Computed values

| Compound | Symmetry | Method | Result |
|---|---|---|---|
| NbLi8O6 | R-3 | LDA | unit cell volume (hexagonal axes, 45 atoms) 376.2 Å³; volume per atom 8.360 Å³ |
| Tl3HgBr4 | P4/mmm | r2SCAN+rVV10 | unit cell volume 510.6 Å³; number of atoms in the cell 16 |
| Ti2GeC | R3m | HSE | unit cell volume (hexagonal axes) 157.9 Å³; number of atoms in the cell 12; volume per atom 13.16 Å³ |
| NaCl-type sodium iodide | - | LDA | unit cell volume (8 atoms) 246.0 Å³; volume per atom 30.75 Å³ |